DFT results

trigonal ordered InSb0.5As0.5 (P3m1, no. 156) by HSE06 with spin-orbit coupling → separation of the Weyl points nearest the Fermi level by HSE06 0.00 Å⁻¹, log10 of the conduction electrons per cm³ at 300 K by HSE06 18.5